{"compound": "Mg6Ga7O16", "space_group": "I-43d", "system": "(211) surface", "method": "r²SCAN", "surface energy γ [J m⁻²]": 0.57}
{"compound": "AlB2-type yttrium diboride", "space_group": "P6/mmm, No. 191", "system": "(10-10) surface, outermost layer a half layer of Y, subsurface B", "method": "r²SCAN", "surface energy γ [J m⁻²]": 2.37}
{"compound": "Cu2InAlS4", "space_group": "I-42m, No. 121", "system": "(100) surface, outermost layer 2 S, subsurface Cu2InAl", "method": "r²SCAN", "surface energy γ [J m⁻²]": 0.96}
{"compound": "ZnSiO3 (zinc metasilicate)", "space_group": "Ibam, No. 72", "system": "(100) surface, outermost layer a half layer of Zn, subsurface 2 O", "method": "r²SCAN", "surface energy γ [J m⁻²]": 0.88}
{"compound": "Ta11Al4", "space_group": "P42/mnm", "system": "(001) surface", "method": "r²SCAN", "surface energy γ [J m⁻²]": 2.46}
{"compound": "Ca2CrNbO6", "space_group": "P21/c", "system": "(111) surface", "method": "r²SCAN", "surface energy γ [J m⁻²]": 1.49}
{"compound": "Ba2Sn", "space_group": "P6_3/mmc, No. 194", "system": "(11-24) surface", "method": "r²SCAN", "surface energy γ [J m⁻²]": 0.48}
{"compound": "Mn2Co8Pt10B", "space_group": "R-3m, No. 166", "system": "(10-14) surface", "method": "r²SCAN", "surface energy γ [J m⁻²]": 1.73}
{"compound": "YCoSi", "space_group": "P4/nmm, No. 129", "system": "(100) surface, 7.8-Å-thick slab", "method": "r2SCAN+rVV10", "surface energy γ [J m⁻²]": 1.87}
{"compound": "TlCNS", "space_group": "Pbcm, No. 57", "system": "(010) surface, 13.3-Å-thick slab", "method": "r²SCAN", "surface energy γ [J m⁻²]": 0.17}
{"compound": "Lu2Hf4Ga3C3", "space_group": "Cmcm, No. 63", "system": "(310) surface", "method": "r²SCAN", "surface energy γ [J m⁻²]": 1.79}
{"compound": "K2SrZn2S4", "space_group": "C2/m, No. 12", "system": "(010) surface, 8.0-Å-thick slab", "method": "PBEsol+D3(BJ)", "remark": "doubtful: it includes the strain energy of another functional's geometry", "surface energy γ [J m⁻²]": 0.88}
{"compound": "Sc8Te", "space_group": "P-62m, No. 189", "system": "(10-10) surface, 21.7-Å-thick slab", "method": "r2SCAN+SOC", "remark": "doubtful: it includes the strain energy of another functional's geometry", "surface energy γ [J m⁻²]": 1.40}
{"compound": "PbSnGe2Te4", "space_group": "R3m", "system": "(01-15) surface", "method": "r²SCAN", "surface energy γ [J m⁻²]": 0.26}
{"compound": "K2(H6TeO6)(SeO4) (potassium selenate tellurate)", "space_group": "C2/c, No. 15", "system": "(111) surface, outermost layer KH2, subsurface K", "method": "r²SCAN", "surface energy γ [J m⁻²]": 0.28}
{"compound": "RuCu2Al6", "space_group": "P-3m1, No. 164", "system": "(11-20) surface, 8.1-Å-thick slab", "method": "PET-MAD-S 1.6 (machine-learned potential)", "surface energy γ [J m⁻²]": 1.47}